Calculations on the scandium tin oxide Sc2SnO (R-3m, no. 166) with r²SCAN+D3(BJ)-ATM yield a cell volume V (hexagonal axes, Z = 3) of 199.2 Å³.

With DFT-r2SCAN, we obtain for magnesium boronitride (P63/m, no. 176) a conventional cell volume of 140.5 Å³ and a number of atoms in the cell of 14.

With r²SCAN+D4, we obtain for C6H4N2O4 (P21/c, no. 14) a conventional cell volume of 326.2 Å³, a number of formula units Z of 2 and a volume per atom of 10.20 Å³.

Calculations on TiPtSe2Te2 (Cm) with r²SCAN+rVV10 yield a unit cell volume (Z = 2) of 293.2 Å³ and a volume per atom of 24.43 Å³.

With DFT-PBEsol, we obtain for Ga2Ge2Te7 (C2/m, no. 12) a unit-cell volume (Z = 2) of 793.0 Å³.

With CAM-B3LYP, we obtain for MgZrIrAl intermetallic (F-43m, no. 216) a unit cell volume of 261.9 Å³ and a number of atoms in the cell of 16.

With r²SCAN+rVV10, we obtain for the thallium indium phosphide TlInP2 (I-42d, no. 122) a volume of the conventional unit cell (Z = 4) of 421.6 Å³.

With MACE-MPA-0 (machine-learned potential), we obtain for the cesium indium zinc selenide CsInZnSe2 (Cmme, no. 67) a unit-cell volume of 734.2 Å³ and a number of formula units Z of 4.